Calculated properties

compound	symmetry	method	result
L12 YPt₃	-	SCAN	volume of the unit cell 66.63 Å³; number of atoms in the cell 4; volume per atom 16.66 Å³
AgHgSI	P2₁2₁2₁, #19	r²SCAN+D4	volume of the unit cell 468.5 Å³; number of atoms in the cell 16
ordered MgLaCuSi₁.₅Ge₀.₅	C2, #5	PET-MAD-S 1.6 (machine-learned potential)	volume of the unit cell 386.1 Å³; number of atoms in the cell 20
TiNb₂Ir₃	Cmmm, #65	DFT-r2SCAN	volume of the unit cell 373.7 Å³; number of atoms in the cell 24
Rb2CmO3	C2/m	DFT-r2SCAN	volume of the unit cell (24 atoms) 453.4 Å³
GdSi	Pnma, #62	DFT-r2SCAN	volume of the unit cell 178.9 Å³; number of atoms in the cell 8; volume per atom 22.36 Å³
W3VGeSi7	Cm	PET-OMat-S (machine-learned potential)	volume of the unit cell 329.1 Å³; number of atoms in the cell 24; volume per atom 13.71 Å³
Mg₃Pt₂PdGa₃	P-62m, #189	DFT-r2SCAN	volume of the unit cell 150.6 Å³; number of formula units Z 1
Sr₄La₃Te₄Cl₆	R-3m, #166	DFT-r2SCAN	volume of the unit cell (hexagonal axes) 1611 Å³; number of atoms in the cell 51
LiOH·2H2O	Pm	r²SCAN+rVV10	volume of the unit cell 70.47 Å³; number of formula units Z 1; volume per atom 7.830 Å³
Gd₅CoTl₃	P6₃/mcm, #193	PBE+U	volume of the unit cell (18 atoms) 501.1 Å³; volume per atom 27.84 Å³
Ta₂Al₃Si	Fmmm, #69	optB88-vdW	volume of the unit cell 490.4 Å³; number of atoms in the cell 24; volume per atom 20.43 Å³